First-principles data

| compound | space group | method | conventional cell volume (Z = 1) [Å³] |
|---|---|---|---|
| In2Al3B3N8 | Pm | DFT (r2SCAN) | 155.1 |